Calculated properties

r²SCAN with HSE06 band edges predicts that N_O in Mg2GeO4 (space group Imma) (8i site at (0.22, 0.25, 0.0), under the growth conditions most favorable for the defect) (remark: further charges may be stable) has a formation energy with Fermi level in mid gap of 3.09 eV.
r²SCAN+rVV10 with HSE06 band edges gives a vanadium-for-magnesium substitution in CdMgSe2 (space group P-4m2) (at the chemical potential limit most favorable to the defect) a formation energy with Fermi level in mid gap of 0.71 eV.